Simulation summary

crystal & symmetry & system & method & electronic heat capacity coefficient γ [mJ/(mol K²)] \\
\hline
TaMoB$_2$ & C2, no. 5 & - & PBEsol+DMFT & 3.988 \\
Ta$_2$Fe$_3$Al & P4/mmm, no. 123 & - & PBEsol+DMFT & 23.430 \\
Ca$_2$CoNi$_3$ & C2/m, no. 12 & fixed Ca$_2$CoPt$_3$ cell & PBEsol+DMFT & 43.308 \\
CaRu$_2$Ge$_2$ & I4/mmm, no. 139 & - & PBEsol+DMFT & 4.710 \\
ZrFe$_4$Au & F$\bar{4}$3m, no. 216 & - & PBEsol+DMFT & 191.16 \\
NbPt2 & Fd-3m & - & PBEsol+DMFT & 10.335 \\
Ta$_5$Mo & P$\bar{3}$m1, no. 164 & - & PBEsol+DMFT & 15.570 \\
Nb$_8$Re & I4/mmm, no. 139 & external pressure of 16 GPa & PBEsol+DMFT & 23.454 \\
VRuCuZn & F$\bar{4}$3m, no. 216 & - & PBEsol+DMFT & 16.572 \\
CoPtAl2 & P21 & - & PBEsol+DMFT & 12.956 \\
hcp Co & P63/mmc & (0001) surface, 17.9 Å film & PBEsol+DMFT & 15.64 \\
Pd$_5$BiSe$_2$ & I4/mmm, no. 139 & sheet, 1-layer & PBEsol+DMFT & 9.512 \\